Crystal & Space group & Case & Theory & Remark & Lowest plasmon energy for the most conductive or the average polarisation [eV] \\
\hline
Ba2Nb5O9 & P4/mmm & - & r2SCAN, for the best-conducting or the mean polarisation & above a zero of ε1 at 0.91 eV that is too damped to count & 13.37 \\
Mo$_{5}$Nb & No. 65 & - & r2SCAN, for the best-conducting or the mean polarisation & above a zero of ε1 at 2.09 eV that is too damped to count & 11.15 \\
Ga$_{2}$Mg$_{3}$Sr & No. 12 & - & r2SCAN, for the best-conducting or the mean polarisation & above a zero of ε1 at 1.26 eV that is too damped to count & 11.67 \\
Li$_{2}$Nb$_{3}$O$_{10}$Sr$_{2}$ & No. 139 & - & r2SCAN+rVV10, for the best-conducting or the mean polarisation & - & 1.57 \\
SmNiSi3 & Cmmm & - & r2SCAN, for the best-conducting or the mean polarisation & above a zero of ε1 at 1.14 eV that is too damped to count & 17.05 \\
Au$_{2}$InMg$_{3}$ & No. 26 & - & r2SCAN, for the best-conducting or the mean polarisation & - & 11.22 \\
Cu$_{3}$NiS$_{5}$Si & No. 1 & wavelength: 555, thickness: 200 & r2SCAN, for the best-conducting or the mean polarisation & above a zero of ε1 at 1.84 eV that is too damped to count & 19.33 \\
SrIn4O6 & Cmcm & - & r2SCAN, for the best-conducting or the mean polarisation & - & 2.09 \\